Calculated properties

a-Al₂Hf₂O₇/single-layer WS₂ insulator-semiconductor interface
functional: r2SCAN
remark: a learned potential made the glass; this method failed its lab check
density of the insulating layer: 6.537 g/cm3
electronic contribution to the insulator's dielectric constant: 3.517